Calculations on Nd4PdO7 (P-1) with r2SCAN yield a cell volume (Z = 2) of 361.0 Å³.
With PBE, we obtain for C3GeSn3Zr (R3m) a cell volume (hexagonal axes) of 459.8 Å³ and a number of formula units Z of 3.
With PET-OMat-S (machine-learned potential), we obtain for Ni7Rh (Fm-3m) a unit cell volume (32 atoms) of 361.1 Å³.
With HSE06, we obtain for Ir3O8Si (Immm) a volume of the conventional unit cell (Z = 2) of 235.8 Å³ and a volume per atom of 9.825 Å³.
Calculations on FeLuNbRu (F-43m) with r2SCAN yield a cell volume V (Z = 4) of 261.6 Å³ and a volume per atom of 16.35 Å³.
With PBEsol, we obtain for AlYZn (P6_3/mmc) a cell volume V (6 atoms) of 120.3 Å³.
With r2SCAN, we obtain for IrRuScSi (F-43m) a unit-cell volume of 226.4 Å³, a number of atoms in the cell of 16 and a volume per atom of 14.15 Å³.
Calculations on MoSiAs (P4/nmm) with r2SCAN yield a volume of the unit cell of 92.20 Å³, a number of formula units Z of 2 and a volume per atom of 15.37 Å³.
Calculations on CNbV (C2/m) with PET-OMAD-S (machine-learned potential) yield a conventional cell volume of 147.9 Å³ and a number of atoms in the cell of 12.
Calculations on F6O2Pb5 (P1) with PBE yield a unit cell volume (Z = 1) of 289.1 Å³ and a volume per atom of 22.24 Å³.
With r²SCAN+rVV10, we obtain for SeSn (I4mm) a cell volume V of 107.9 Å³, a number of formula units Z of 2 and a volume per atom of 26.98 Å³.
Calculations on Mg5S3SeTe (Imm2) with revPBE0+SOC yield a unit-cell volume (20 atoms) of 516.2 Å³.
With r²SCAN+rVV10, we obtain for AsCl6KRb (P312) a volume of the conventional unit cell (Z = 1) of 294.6 Å³ and a volume per atom of 32.73 Å³.
Calculations on InN3Sc2 (I4/mmm) with PBEsol yield a unit-cell volume of 140.3 Å³, a number of atoms in the cell of 12 and a volume per atom of 11.69 Å³.
Calculations on Al3Ga2Sb5 (I-4m2) with HSE06 yield a volume of the unit cell of 583.8 Å³ and a number of formula units Z of 2.
Calculations on CsLiSe3U (Cmcm) with r²SCAN+rVV10 yield a unit cell volume of 718.1 Å³, a number of formula units Z of 4 and a volume per atom of 29.92 Å³.
Calculations on CoMo2NiSi2 (R-3m) with PBEsol yield a unit cell volume (hexagonal axes, Z = 3) of 256.2 Å³.
With HSE06+D3(BJ), we obtain for S3Se2Sn3Te (P3m1) a unit cell volume (9 atoms) of 215.9 Å³.
With PET-OMat-S (machine-learned potential), we obtain for tetragonal PtS a unit cell volume (Z = 2) of 76.08 Å³.
Calculations on CoO2Pd delafossite with r2SCAN yield a volume of the unit cell (hexagonal axes) of 122.8 Å³ and a number of atoms in the cell of 12.
With MEAM (force field), we obtain for CoFe2Ni5 (Cmmm) a volume of the unit cell of 180.0 Å³ and a number of atoms in the cell of 16.
With MACE-MPA-0 (machine-learned potential), we obtain for CuInSnTe4 (I-4) a cell volume of 475.6 Å³ and a number of formula units Z of 2.
With r2SCAN, we obtain for GeNbS4 (C2/m) a cell volume V (Z = 8) of 986.9 Å³.
Calculations on Cu7Ge2V (I4/mmm) with PBEsol yield a unit cell volume of 274.8 Å³ and a number of atoms in the cell of 20.
Calculations on Cs2MgPbS4 (I-42m) with SevenNet-l3i5 (machine-learned potential) yield a unit cell volume of 520.3 Å³ and a number of atoms in the cell of 16.
Calculations on SbNbO4 (Pmn21) with SevenNet-0+D3(BJ) (machine-learned potential) (remark: doubtful: it relaxed to a cell whose proportions differ from the given one's by over 8%) yield a cell volume V (Z = 2) of 189.4 Å³ and a volume per atom of 15.78 Å³.
With r2SCAN, we obtain for B2O6Pb3 (R-3c) a cell volume V (hexagonal axes, Z = 6) of 945.1 Å³ and a volume per atom of 14.32 Å³.
With r2SCAN, we obtain for C6NbTa2V3 (P-3m1) a unit cell volume of 121.1 Å³ and a number of formula units Z of 1.
With PBEsol, we obtain for GaN (P6_3/mmc) a conventional cell volume (4 atoms) of 38.56 Å³.
Calculations on RbEu2F7 (Cmmm) with r2SCAN yield a cell volume of 369.4 Å³ and a number of formula units Z of 2.
With HSE06, we obtain for AlCs2Te4V (C2) a unit cell volume of 688.4 Å³ and a number of atoms in the cell of 16.
With r2SCAN, we obtain for AcN3Np (R-3c) a volume of the unit cell (hexagonal axes, Z = 6) of 464.4 Å³.